First-principles data

r2SCAN+U and HSE06 predicts that FeV3O8 (Cm, monoclinic) has a highest infrared-active longitudinal optical mode frequency of 1004 cm-1.
r²SCAN predicts that yttrium borate (Cmcm, orthorhombic) has a highest infrared-active longitudinal optical mode frequency of 1201 cm-1.
r2SCAN and r2SCAN+rVV10 gives Rb2MoSe4 (Pnma, orthorhombic) a highest infrared-active longitudinal optical mode frequency of 368 cm-1.
r²SCAN predicts that Ba2Al6O11 (Pnnm, orthorhombic) has a highest infrared-active longitudinal optical mode frequency of 936 cm-1.